DFT results

Hf2Bi4Cu4O8Se3S [Amm2] was studied in r2SCAN, where its conventional cell volume (44 atoms) equals 663.7 Å³. the potassium mercury iridium oxide K3Hg2IrO6 [C2/m] was studied in r2SCAN, where its conventional cell volume equals 362.6 Å³, its number of formula units Z equals 2 and its volume per atom equals 15.11 Å³. the lanthanum iridium silicide LaIrSi3 [I4mm] was studied in r2SCAN, where its conventional cell volume (Z = 2) equals 181.5 Å³. the strontium zirconium titanium oxide Sr2ZrTiO6 [I4/m] was studied in PBE, where its conventional cell volume (20 atoms) equals 263.3 Å³ and its volume per atom equals 13.16 Å³. VTaNb [I4mm] was studied in PBEsol, where its conventional cell volume (Z = 2) equals 96.41 Å³. Within r2SCAN, BeB2 [Cmcm] is found to have a conventional cell volume (12 atoms) of 92.16 Å³. AlSe (aluminium monoselenide) [C2/m] was studied in rev-vdW-DF2, where its conventional cell volume equals 205.5 Å³ and its number of formula units Z equals 4. MgTiFe4 intermetallic [F-43m] was studied in r²SCAN+rVV10 (remark: doubtful), where its conventional cell volume (24 atoms) equals 322.9 Å³. Sr2Pd3 intermetallic [Immm] was studied in HSE06, where its conventional cell volume equals 236.7 Å³, its number of formula units Z equals 2 and its volume per atom equals 23.67 Å³. Within PET-MAD-S 1.6 (machine-learned potential), AuBiAs [P213] is found to have a conventional cell volume (12 atoms) of 291.0 Å³ and a volume per atom of 24.25 Å³. CaB2C2 [I4/mcm] was studied in r2SCAN, where its conventional cell volume equals 210.8 Å³ and its number of formula units Z equals 4. rhombohedral elemental bismuth [R-3m] was studied in r2SCAN, where its conventional cell volume (hexagonal axes) equals 220.2 Å³ and its number of atoms in the cell equals 6. Within r²SCAN-L, SnBe2SiAs4 [I-4] is found to have a conventional cell volume of 330.3 Å³ and a number of formula units Z of 2. Within HSE06, M-type gadolinium orthotantalate is found to have a conventional cell volume (24 atoms) of 303.4 Å³ and a volume per atom of 12.64 Å³. Within r²SCAN+rVV10, Hg4Ag5P8Cl5 [C2/m] is found to have a conventional cell volume (44 atoms) of 959.6 Å³ and a volume per atom of 21.81 Å³. Within PBEsol, B3 magnesium monoxide is found to have a conventional cell volume (8 atoms) of 95.55 Å³ and a volume per atom of 11.94 Å³.